First-principles data

r²SCAN gives Ni3MnGeO7 in P63 a net magnetic moment of 0.00 μB per formula unit.

r2SCAN+rVV10 predicts that AgRb2SbTe4 in Fddd, No. 70 has a net magnetic moment of 0.00 μB per formula unit.

HSE06 predicts that Sn3CuAgCo7 in Imm2, No. 44 (remark: another spin order may be lower) has a net magnetic moment of 13.25 μB per formula unit.

HSE06 predicts that CrMo2TaN2 in P4mm, No. 99 (remark: doubtful; another spin order may be lower) has a net magnetic moment of 2.01 μB per formula unit.

r²SCAN gives Y2MnPt9 in I4/mmm (remark: not the ground state) a net magnetic moment of 4.95 μB per formula unit.

MVS predicts that Ni8Sb in I4/mmm, No. 139 has a net magnetic moment of 4.16 μB per formula unit.

r²SCAN predicts that marcasite-type RuP2 in Pnnm has a net magnetic moment of 0.00 μB per formula unit.

PBEsol gives CuLaSc2 in P4mm, No. 99 (remark: doubtful: two programs disagree under PBEsol; another spin order may be lower) a net magnetic moment of 1.13 μB per formula unit.

r²SCAN predicts that MgRb2Ge4 in F-43m, No. 216 has a net magnetic moment of 0.00 μB per formula unit.

PBE gives wurtzite-stannite SnHgAg2S4 a net magnetic moment of 0.00 μB per formula unit.

HSE06+D3 gives orthorhombic Ga2Se3 in Imm2 a net magnetic moment of 0.00 μB per formula unit.

r2SCAN+U predicts that AlMnLaO4 in P1, No. 1 (remark: the magnetic order is undecided) has a net magnetic moment of 0.6 μB per formula unit.